| compound | space group | functional | C_V at 50 K [J/(mol K)] | C_V at 100 K [J/(mol K)] | C_V at 200 K [J/(mol K)] | C_V at 298 K [J/(mol K)] | C_V at 600 K [J/(mol K)] | C_V at 1000 K [J/(mol K)] |
|---|---|---|---|---|---|---|---|---|
| TbNi2Ge2 | I4/mmm | DFT (r2SCAN) | 39.5 | 80.5 | 109.5 | 117.5 | 123.0 | 124.0 |
| HgF2 | Fm-3m | DFT (r2SCAN) | 22.8 | 44.1 | 63.0 | 69.0 | 73.2 | 74.4 |